Simulation summary

formula & symmetry & functional & result \\
\hline
TiNbCo4 & R-3m & r²SCAN & cell volume V (hexagonal axes) 436.5 Å³; number of formula units Z 6 \\
orthorhombic NiCaSi$_3$ & Cmmm & HSE06 & cell volume V 331.7 Å³; number of formula units Z 4; volume per atom 16.59 Å³ \\
hexagonal AuLaGe & P6$_3$mc & PBE & cell volume V 144.6 Å³; number of atoms in the cell 6 \\
EuThAs2 & R-3m & r2SCAN+rVV10 & cell volume V (hexagonal axes) 332.9 Å³; number of formula units Z 3 \\
hexagonal MoSSe & P6$_3$mc & PET-OMat-S+D3(BJ) (machine-learned potential) & cell volume V 111.0 Å³; number of atoms in the cell 6 \\
hexagonal TaSiC$_2$ & P6$_3$mc & PBE & cell volume V (Z = 2) 99.69 Å³; volume per atom 12.46 Å³ \\
Tl4UO5 & I4/m & r²SCAN & cell volume V 393.4 Å³; number of formula units Z 2 \\
alpha-Ga$_2$O$_3$ & - & PET-MAD-S 1.6 (machine-learned potential) & cell volume V (hexagonal axes, 30 atoms) 289.8 Å³ \\